Computed values

Co₂Pd₃Ni₃ (Pm) | rev-vdW-DF2 (remark: another spin order may be lower) | total spin moment per formula unit 6.70 μB
CrPd₄Pt₃ (Immm) | r2SCAN | total magnetic moment 0.00 μB/formula unit
CeCoGa (Pnma) | r2SCAN | net moment 0.00 μB/formula unit
K₂CuCl₂F₂ (Cmce) | r²SCAN+rVV10 (remark: the magnetic order is undecided) | total magnetic moment 1.00 μB per formula unit